Simulation summary

crystal  symmetry  case  functional  coefficient of the T-linear term in the electronic heat capacity [mJ/(mol K²)]
tetragonal LaSiTi  P4/nmm  -  PBEsol+DMFT  12.987
tetragonal ordered FeS0.5Se0.5  P4mm  -  PBEsol+DMFT  4.360
tetragonal Al5Ni  I4/mcm  -  PBEsol+DMFT  2.868
NbWB  Cmcm  -  PBEsol+DMFT  2.484
trigonal C5Si2Ti2V  P3m1  -  PBEsol+DMFT  17.14
tetragonal Ga3Ru4Zr  P4/mmm  -  PBEsol+DMFT  19.312
monoclinic O5RuW  C2/c  -  PBEsol+DMFT  1.337
monoclinic AgCo4NbTi2  P2/m  -  PBEsol+DMFT  32.592
hexagonal Al3RuSn2Y3(10-10) slab  P-62m  6.2 Å film  PBEsol+DMFT  16.362
monoclinic AsMo2Ni  P21/m  -  PBEsol+DMFT  6.564
tetragonal Co4Cu2PdPt  P4/mmm  -  PBEsol+DMFT  218.48
VMn2Ge  P4/mmm  +1.2% biaxial strain in the (100) plane  PBEsol+DMFT  18.796
orthorhombic CrIrZr2  Cmmm  -  PBEsol+DMFT  13.568
NiAs-type CoSb  P63/mmc  (11-20) surface, 3.8 Å film  PBEsol+DMFT  11.184
Ca2CuF8  C2/m  -  PBEsol+DMFT  43.75
tetragonal Fe2V3(110) slab  P4/mmm  4.1 Å film  PBEsol+DMFT  18.210
hexagonal Co3Ta(0001) slab  P63/mmc  8.2 Å film  PBEsol+DMFT  31.068
N3V4  -  slab model of the (100) surface, about 8 Å thick, with Nb for the outermost V  PBEsol+DMFT  14.077
monoclinic Ga2NbV2  C2/m  -  PBEsol+DMFT  7.270
trigonal FePdRe  P3m1  on the lattice of ReFeNi  PBEsol+DMFT  7.836
orthorhombic Ga5NiSc6(010) slab  Cmmm  6.9 Å film  PBEsol+DMFT  28.54
tetragonal AsCuPd6  I4/mmm  -  PBEsol+DMFT  6.608
orthorhombic AgCu2O4  Imma  -1.5% biaxial strain in the (010) plane  PBEsol+DMFT  11.907
tetragonal NbPt6Ti  P4/mmm  -  PBEsol+DMFT  22.384
monoclinic Co4Ni(100) slab  C2/m  7.1 Å film  PBEsol+DMFT  100.40
Pd8TeSe  C2  -1% biaxial strain in the (001) plane  PBEsol+DMFT  15.37
tetragonal Ni5PSi  P4/mmm  -  PBEsol+DMFT  14.140
Ga2VZn  -  slab model of the (100) surface, about 9 Å thick, with Ti for the outermost V  PBEsol+DMFT  12.612
trigonal CoIn3Ir2  P-3m1  on the lattice of CoNi2In3  PBEsol+DMFT  23.154
hexagonal As2Ba2CuNi  P-6m2  on the lattice of Sr2NiCuAs2  PBEsol+DMFT  8.238
trigonal CN2Ta3Ti3  P3m1  -  PBEsol+DMFT  11.142
Fe3Sn2  R-3m  +3% biaxial strain in the (0001) plane, other dimensions held  PBEsol+DMFT  136.40